DFT results

Calculations on BaTl2Pb2 (space group I4/mmm) with r²SCAN yield a total spin moment of 0.00 μB/formula unit.
Calculations on MgGeAs2 (space group I-42d, tetragonal) with r²SCAN yield a total spin moment of 0.00 μB/formula unit.
Calculations on perovskite ScGdO3 with HSE06 (remark: the magnetic order is undecided) yield a total spin moment of 0.00 μB/formula unit.
Calculations on SrVP2O8 (space group C2/m) with PBEsol (remark: other calculations of this phase find no net moment) yield a total spin moment of 1.00 μB/formula unit.
With r²SCAN, we obtain for CsCl-type CoSi a total spin moment of 0.92 μB/formula unit.
With r2SCAN+rVV10, we obtain for Cs3H3S (space group Pmm2, orthorhombic) a total spin moment of 0.00 μB/formula unit.
Calculations on CoNiMn2 (space group Pmm2, orthorhombic) with WC yield a total spin moment of 0.00 μB/formula unit.
With rMS-RPBEl, we obtain for CoFe5 (space group P2/m, monoclinic) a total spin moment of 14.02 μB/formula unit.
Calculations on MnSr2O4 (space group I4/mmm, tetragonal) with PBEsol yield a total spin moment of 0.00 μB/formula unit.
Calculations on V2HfS4 (space group Pmna, orthorhombic) with r²SCAN yield a total spin moment of 0.00 μB/formula unit.
With LDA, we obtain for Pt7Co (space group Fm-3m, cubic) a total spin moment of 3.13 μB/formula unit.
With r²SCAN, we obtain for Al2NbTi (space group Amm2, orthorhombic) a total spin moment of 0.00 μB/formula unit.
Calculations on In9RbAs8Te2 (space group R3m, rhombohedral) with r2SCAN+rVV10 yield a total spin moment of 0.00 μB/formula unit.
Calculations on MnSi2 (space group P4/mmm, tetragonal) with rVV10 yield a total spin moment of 0.47 μB/formula unit.
Calculations on MnTe2 (space group P6_3/mmc, hexagonal) with r²SCAN (remark: another spin order may be lower) yield a total spin moment of 3.02 μB/formula unit.
With r²SCAN, we obtain for MgSnP2 (space group I-42d) a total spin moment of 0.00 μB/formula unit.
Calculations on Ir2La3Gd2 (space group C2/c, monoclinic) with PBE+U (remark: another spin order may be lower) yield a total spin moment of 15.34 μB/formula unit.
With r2SCAN+rVV10, we obtain for SnS (space group R-3m) a total spin moment of 0.00 μB/formula unit.
Calculations on Ga5Co2Mn (space group P4_2/m, tetragonal) with r²SCAN yield a total spin moment of 0.00 μB/formula unit.
Calculations on NiCo3Fe4 (space group Cmmm, orthorhombic) with r²SCAN (remark: another spin order may be lower) yield a total spin moment of 18.03 μB/formula unit.
Calculations on RbLi2As (space group Pmmn) with r2SCAN+rVV10 yield a total spin moment of 0.00 μB/formula unit.
Calculations on Tl5Y3 (space group Cmcm, orthorhombic) with r²SCAN yield a total spin moment of 0.00 μB/formula unit.
With r²SCAN, we obtain for Zr5Sc4C8 (space group P-3m1, trigonal) a total spin moment of 0.00 μB/formula unit.
Calculations on CeFe3(BO3)4 (space group R32) with r2SCAN+U yield a total spin moment of 0.00 μB/formula unit.